r²SCAN gives InGa2N3 in Imm2 (+2% biaxial strain in the (100) plane) a volume of 13.1 Å³ per atom.

r²SCAN gives MnHf6Te2 in P-62m a volume of 20.6 Å³ per atom.

r²SCAN gives Cr2Zn in Cmme a volume of 13.5 Å³ per atom.

GGA-PBEsol predicts that sodium hydrogen selenide in R3m has a volume of 18.7 Å³ per atom.